r²SCAN+U predicts that Fe31O48 in R3 has a magnetization M of 0.0 μ_B/atom. DFT-r2SCAN predicts that NiPtGa in Pnma has a heat of formation of -0.5 eV/atom. DFT-r2SCAN gives LiCu5F12 in Cmmm a cell volume per atom of 11 A^3/atom. r²SCAN+rVV10 gives Ga3Bi2 in R-3c a bare plasma frequency ω_pl of 4.91 eV, a root mean square (RMS) electron velocity on the Fermi surface of 8.15 ×10⁵ m/s, an electrical resistivity times electron MFP of 18.0 ×10⁻¹⁶ Ω m², a lowest plasma frequency ω_p of 4.51 eV, a largest principal plasma frequency of 5.62 eV and a product of resistivity and electron mean free path along the most favourable axis of 14.1 ×10⁻¹⁶ Ω m². r²SCAN+rVV10 gives Pu(SO4)(TeO3) in P2_1/c a stiffness coefficient c44 of 40.3 GPa, a stiffness coefficient c55 of 31.9 GPa, a stiffness coefficient c66 of 38.2 GPa, a stiffness coefficient c15 of -6.2 GPa, a stiffness coefficient c25 of -1.1 GPa and a stiffness coefficient c35 of -7.0 GPa. MACE-MPA-0 (machine-learned potential) predicts that ordered LaAu2Zn1.5Cd0.5 in C222 has a G_H of 11.34 GPa, an aggregate Young's modulus Y (VRH) of 32.33 GPa, a highest zone-center phonon frequency of the computed cell of 153.2 1/cm, a formation energy referenced to the I4/mmm phases of LaAu2Zn2 and LaAu2Cd2 of 9.833 meV/atom, a Poisson's ratio (Voigt–Reuss–Hill average) of 0.425 and a speed of sound (longitudinal, polycrystalline) of 2.885 km s⁻¹. r²SCAN+rVV10 predicts that C7H4Cl4FGaO in P2_1/m has a 2p orbital population per C atom (occupied states) of 2.6, an occupied C 2p band center relative to the valence band maximum of -4.43 eV, a 2p orbital population per O atom (occupied states) of 4.5, an occupied O 2p band center relative to the valence band maximum of -4.55 eV, a 3p orbital population per Cl atom (occupied states) of 5.3 and an occupied Cl 3p band center relative to the valence band maximum of -1.62 eV. DFT-r2SCAN gives Co3Be4B2 in P-62m a magnetization M of 0.0 μ_B/atom. r²SCAN+U gives maricite-type sodium iron phosphate (at T = 300 K) a cubic anharmonic force as a percentage of the harmonic force at classical thermal displacements of 14, a four-phonon share of heat-carrying phonon scattering in per cent of 11 and an off-diagonal contribution to lattice thermal conductivity in percent of 15. DFT-r2SCAN predicts that NH4Y(SO4)2·H2O in P2_1/c has a bulk modulus B of 39.3 GPa. r²SCAN+rVV10 gives Na3UTe4 in P2/c a largest local spin moment inside an integration sphere of 1.72 μ_B. r²SCAN+rVV10 predicts that magnesium telluromolybdate (MgMoTeO6) in P2_12_12 has a D_calc of 4.91 g cm⁻³, an E_hull (compound itself excluded from the hull) of 11 meV/atom and a cohesive energy per atom of 5.10 eV/atom. DFT (LDA) predicts that Fe2Ga in P-3m1 has a calculated electronic band gap of 0.0 eV. DFT-HSE06 predicts that tungsten(VI) oxide (WO3) in P2_1/c (window: 50 200) has a ν of the strongest IR band within 50–200 cm⁻¹ at the HSE06 level of 131 1/cm, a HSE06 infrared intensity of the strongest line in the 50–200 cm⁻¹ range of 2289 km/mol per formula unit, a HSE06 integrated infrared intensity per unit volume over the 50–200 cm⁻¹ region of 41.16 km/mol per Å³, a fraction of the full spectrum's total infrared intensity carried by the strongest line from 50 to 200 cm⁻¹, calculated with HSE06 of 26 % and a highest zone-centre vibrational wavenumber from HSE06, excluding the LO shift of 1113 1/cm. DFT-r2SCAN gives Ba2ScPt7As3 in I-4m2 a stiffness coefficient c11 of 179 GPa, a stiffness coefficient c12 of 73.3 GPa, a stiffness coefficient c13 of 107 GPa, a stiffness coefficient c33 of 178 GPa, a stiffness coefficient c44 of 67.6 GPa and a stiffness coefficient c66 of 14.2 GPa. r²SCAN+SOC predicts that n-type conduction in ordered Ba0.25Sr0.75TiO3 in P4/mmm has a Seebeck coefficient α for a doping density of 1e+18/cm³ at 600 K of -707 μV K⁻¹, a Seebeck coefficient α for a doping density of 1e+19/cm³ at 600 K of -509 μV K⁻¹, a Seebeck coefficient α for a doping density of 1e+20/cm³ at 600 K of -314 μV K⁻¹ and a Seebeck coefficient α for a doping density of 1e+21/cm³ at 600 K of -137 μV K⁻¹. r²SCAN+DMFT at 600 K with a fixed double counting, paramagnetic predicts that ZrNbMn3Al in P6_3mc (double counting: fixed, bands: r2scan, kelvin: 600) has a DMFT gap in the paramagnetic phase of 0.0 eV, a largest long-lived local moment along one axis in paramagnetic DMFT of 0.97 μ_B and a maximum instantaneous local moment along a single axis (DMFT) of 2.28 μ_B. DFT-r2SCAN gives Ti3Ta2MoB4 in Amm2 a K_0 of 237 GPa. DFT-r2SCAN predicts that orthorhombic calcium hafnate has a hole mass along the b-axis of 0.71 m_e, a hole effective mass along the c axis of 3.1 m_e and a hole effective mass along the a axis of 3.6 m_e. r²SCAN+rVV10 gives K3GaS3 in P2_1/c a stiffness coefficient c11 of 41.7 GPa, a stiffness coefficient c12 of 11.6 GPa, a stiffness coefficient c13 of 21.5 GPa, a stiffness coefficient c22 of 31.5 GPa, a stiffness coefficient c23 of 14.8 GPa and a stiffness coefficient c33 of 47.8 GPa. DFT-r2SCAN predicts that La2CrAl3 in P6_3/mmc has a calculated electronic band gap of 0.0 eV. rVV10 predicts that a two-dimensional crystal of GaSF in P3m1 (1 monolayer) (remark: doubtful) has a surface ionization potential of 7.1 eV. DFT-r2SCAN predicts that CsOsWO6 in Imma has an average QTAIM charge of Cs of 0.92 e, an average QTAIM charge of Os of 2.46 e, an average QTAIM charge of W of 3.17 e and an average QTAIM charge of O of -1.09 e. r²SCAN+rVV10 gives Pt3P7 in P2_1/c a heat of formation of -0.7 eV/atom. DFT-r2SCAN gives CoAu2Sn6 in P2_1/c a d_NN(Co–Sn) of 2.58 Å and a d_NN(Au–Sn) of 2.76 Å. DFT-r2SCAN predicts that Ca2LaSn in P4/mmm has an unsigned on-site spin magnetic moment (La, w/ SOC) of 0.27 μ_B. DFT-r2SCAN gives plutonium(III) phosphate monazite a max. phonon frequency of 1156 1/cm, a highest LO phonon frequency at Γ of 1154 1/cm, an average phonon frequency of 456 1/cm, an equivalent Debye temperature for the first phonon frequency moment of 874 K, a largest frequency gap in the phonon band structure of 309 1/cm and a vibrational zero-point energy of 84.8 meV/atom. r²SCAN with HSE06 band edges gives a MoSi2/Si(100) stack, with segregated Be (remark: this method failed its lab check) an n-SBH of 0.62 eV and a p-SBH of 0.50 eV. r²SCAN+rVV10 predicts that Hg2GeTe4 in I-4 has an energy separation between the two highest valence bands of 0.00 eV. HSE06+SOC gives holes in the valence band of AuSiAs in C2 a Seebeck coefficient α for a doping density of 1e+18/cm³ at 600 K of 600 μV K⁻¹, a Seebeck coefficient α for a doping density of 1e+19/cm³ at 600 K of 405 μV K⁻¹, a Seebeck coefficient α for a doping density of 1e+20/cm³ at 600 K of 225 μV K⁻¹ and a Seebeck coefficient α for a doping density of 1e+21/cm³ at 600 K of 87 μV K⁻¹. DFT-HSE06 gives ordered NdMg0.5Zn0.5SbO in P-4m2 a heat of formation of -1.9 eV/atom. r²SCAN+rVV10 gives the Al3Sc(111)/NaF(001) interface an equilibrium interfacial distance d_0 of 2.41 Å.